DFT results

## CaMnF6 in R-3, (01-12) surface, ending in F over 2 F
r2SCAN+U results
outer atoms move out from slab middle (F): 0.01 Å

## HgCd4S5 in R3m, (11-20) surface, ending in HgCd4S5 over HgCd4S5
r2SCAN+rVV10 results
outer atoms move out from slab middle (Hg): -0.49 Å
outer atoms move out from slab middle (Cd): -0.47 Å